DFT results

compound & functional & remark & density [g/cm^3] & Young modulus [GPa] & average cation coordination & avg. bond length [angstrom] & E_form [eV per atom] \\
\hline
a-(Ga2O3)0.512(MgO)0.295(ZnO)0.155(In2O3)0.039 & r2SCAN+rVV10 & a learned potential made the glass & 5.062 & 115.642 & 4.660 & 1.945 & -2.108 \\